DFT-r2SCAN gives SrCa2PbTe3Se in Pm a static permittivity of 22.
r2SCAN and r2SCAN+rVV10 gives As$_2$Te$_2$S in #166 a static permittivity of 217.
When BaBiO3 (C2/m) is measured, the static permittivity is 30.4. DFT-r2SCAN predicts that monoclinic BaBiO$_3$ in #12 has a static permittivity of 35.
DFT-PBEsol predicts that KLiMg$_3$O$_4$ in #8 has a static permittivity of 9.